triclinic SnSiO4 (P1, triclinic) by PBEsol -> formation energy per atom -2.07 eV/atom
monoclinic AgMo3O6(PO4)2(10-1) slab (P21/m, monoclinic), O-terminated, with MoO3 beneath by r2SCAN+U -> occupied surface-state level above the bulk VBM 0.38 eV, tensile surface stress τ averaged over in-plane directions 0.3 N/m
tetragonal CuInGeSe4 (I-4, tetragonal), hole transport by HSE06+SOC -> 300 K Seebeck coefficient when doped to 1e+18 carriers per cubic centimeter 445 μV K⁻¹, 300 K Seebeck coefficient when doped to 1e+19 carriers per cubic centimeter 265 μV K⁻¹, 300 K Seebeck coefficient when doped to 1e+20 carriers per cubic centimeter 147 μV K⁻¹, 300 K Seebeck coefficient when doped to 1e+21 carriers per cubic centimeter 71 μV K⁻¹
rhombohedral MgMnRu2 (R-3m, rhombohedral), +3% (0001) biaxial strain by HSE06 -> calculated electronic band gap 0.00 eV
triclinic SrV(BO3)2(10-1) slab (P-1, triclinic), O-terminated, with half a plane of Sr and B beneath, from the bulk band edges by HSE06 -> surface electron affinity χ 3.90 eV
tetragonal VSbO4 (vanadium antimonate) (I41/amd, tetragonal) by r2SCAN -> crystallographic density Dx 4.85 g/cm3, cohesive energy 5.07 eV/atom [experimental value: VSbO4 (P42/mnm): density 5980 kg/m³]
monoclinic ZrSnF6(011) slab (P2/c, monoclinic), terminated by F (out of ZrF), with F, F, Zr (out of ZrF) and SnF beneath, from the bulk band edges by HSE06 -> surface ionization potential 8.43 eV
tetragonal LiLaN (P4/nmm, tetragonal) by r2SCAN -> particle elongation (Gibbs–Wulff construction) 1, Wulff shape flatness 1.069, Wulff area fraction of the main facet family 31 %, ⟨γ⟩_Wulff 0.57 J/m2, formation energy of a 5 nm nanoparticle -0.927 eV/atom, sphericity of the Wulff shape 0.89